CsRuO3 (P-6m2) by r2SCAN+rVV10 => unit cell volume (10 atoms) 173.7 Å³
Zn4ZrGeSi2N8 (P1) by vdW-DF-cx => unit cell volume (Z = 1) 183.7 Å³, volume per atom 11.48 Å³